According to r2SCAN, GdBO3 (space group No. 15) has a dNN(B–O) of 1.44 Å and a dNN(Gd–O) of 2.29 Å.
According to r²SCAN+rVV10, La6GeAs3Cl2 (space group No. 12) has a dNN(La–As) of 2.99 Å, a dNN(La–Ge) of 3.03 Å and a dNN(La–Cl) of 3.12 Å.
According to r²SCAN+rVV10, Cs3LaPu2S6 (space group C2/m) has a dNN(Pu–S) of 2.83 Å, a dNN(La–S) of 2.90 Å and a dNN(Cs–S) of 3.47 Å.
At the r²SCAN+rVV10 level, C12H10CoN2O6 (space group No. 15) shows a dNN(H–O) of 0.98 Å, a dNN(H–C) of 1.08 Å, a dNN(C–O) of 1.26 Å, a dNN(N–C) of 1.33 Å, a NN C–C separation of 1.38 Å and a dNN(N–Co) of 2.06 Å.
According to r2SCAN, the zirconium aluminum carbide Zr3AlC (space group No. 63) has a dNN(Zr–C) of 2.30 Å and a dNN(Zr–Al) of 2.93 Å.
According to r2SCAN, ordered Mg2.5Zn0.5Rh2 (space group No. 123) has a dNN(Mg–Rh) of 2.62 Å and a dNN(Mg–Zn) of 2.79 Å.
According to r2SCAN, Sr3CaZn8 (space group R3m) has a NN Zn–Zn separation of 2.78 Å, a dNN(Ca–Zn) of 3.29 Å and a dNN(Sr–Zn) of 3.29 Å.
At the r2SCAN level, Mn (space group No. 161) shows a NN Mn–Mn separation of 2.44 Å.
At the r2SCAN level, the strontium aluminum oxide Sr2AlO4 (space group No. 139) shows a dNN(Al–O) of 1.90 Å and a dNN(Sr–O) of 2.52 Å.
At the r2SCAN level, intermetallic Ca4Pt2AgAu (space group No. 166) shows a dNN(Ca–Au) of 3.04 Å, a dNN(Ca–Pt) of 3.04 Å and a dNN(Ca–Ag) of 3.08 Å.
At the r²SCAN+U+rVV10 level, RbNiAsCl6 (space group No. 149) shows a dNN(Ni–Cl) of 2.41 Å, a dNN(As–Cl) of 2.50 Å and a dNN(Rb–Cl) of 3.23 Å.
According to r²SCAN+U, Ag2ZnFeF7 weberite has a dNN(Fe–F) of 1.92 Å, a dNN(Zn–F) of 2.00 Å and a dNN(Ag–F) of 2.29 Å.